DFT results

Nb8Ga [Fmmm] was studied in r²SCAN, where its unscreened intraband plasma energy equals 3.74 eV, its lowest bare plasma energy over all polarisations equals 3.23 eV, its lowest plasmon excitation energy equals 13.72 eV, its −Re(ε)/Im(ε) at a wavelength of 633 nm equals 0.48, its absorptance averaged over the solar spectrum in the opaque limit equals 31 % and its visible light transmittance of a 10 nm film equals 21 %.

Within HSE06, orthorhombic CrBr2F2 [Cmmm] is found to have a calculated energy gap of 1.0 eV.

Sn on Ca's site in Ca2SnO4 [Imma] (site 4a at 0 0 0, in the growth that favours it most) was studied in r2SCAN with HSE06 band edges (remark: further charges may be stable), where its formation energy ΔE_f with the Fermi level at the center of the bandgap equals -1.61 eV.

Within PBEsol, B2 nickel monoaluminide is found to have a density ρ of 6.07 g/cm^3, an energy above the lowest-energy combination of other phases of -55 meV/atom and an electronic density of states at the Fermi level N(E_F) of 0.40 per eV per atom. Experiment gives NiAl (Pm-3m) a density of 5.91 g/cm³ (CsCl type (B2), theoretical density).

Within r2SCAN+rVV10, C9H11N3O2 [Cc] is found to have a volume per atom of 9 Å3/atom.

A (111) slab of monoclinic Cu8P2S5 [Cm] was studied in r²SCAN, where its γ_surf equals 0.3 J m-2.

Within r²SCAN, monoclinic BaB2S4 [Cc] (temperature: 600 K) is found to have an upper cut-off frequency enclosing 50% of the integrated spectral thermal conductivity κ(ω) for 100 nm grains of 51 cm^-1 and an upper cut-off frequency enclosing 90% of the integrated spectral thermal conductivity κ(ω) for 100 nm grains of 348 cm^-1.

Within r²SCAN, monoclinic ordered Sr1.25Ca0.75Si [Pm] is found to have an incompressibility of 35 GPa.

Within r²SCAN, orthorhombic Ti6VIr5 [Cmmm] is found to have a zz component of the V electric-field-gradient tensor in its principal axis system of 1.67 ×10²¹ V/m², an EFG asymmetry (V) of 0.02, an absolute value of eQV_zz/h at the vanadium nucleus of 2.10 MHz and a max. NQR freq. (V) of 0.449 MHz.

rhombohedral Y6ReO12 [R-3] was studied in r²SCAN, where its Curie–Weiss θ equals 0.30 K.

orthorhombic BaCu2ZrS4 [I222] was studied in r²SCAN, where its max. polar LO freq. equals 388 cm^-1.

Within r2SCAN+U, monoclinic ZnCoSi2O6 [C2/c] (temperature: 600 K) is found to have a third- to second-order force ratio F_3/F_2 in percent at classical thermal displacements of 19, a percentage contribution of four-phonon processes to the scattering of heat-carrying phonons of 14 and a tunnelling contribution as a percentage of thermal conductivity of 24.